DFT results

NbPt9Zr2 [No. 123], neutral Nb antisite on the Zr site (Nb_{Zr}), 24-atom cell by DFT-LDA → electronic DOS in a window of about ±0.4 eV centered on the Fermi energy 0.836 states/eV per atom
SSe7TaW3 [No. 8], Te atom occupying a Se lattice site (Te_{Se}) (site 4 of 7), 14.3% Te by optB88-vdW → electronic DOS in a window of about ±0.4 eV centered on the Fermi energy 0.308 states/eV per atom
Al3CuNbTi [No. 160] by vdW-DF-cx → electronic DOS in a window of about ±0.4 eV centered on the Fermi energy 0.670 states/eV per atom
Ta2VC3 [P4/nmm], on the lattice of Ta2NbC3 by WC → electronic DOS in a window of about ±0.4 eV centered on the Fermi energy 0.469 states/eV per atom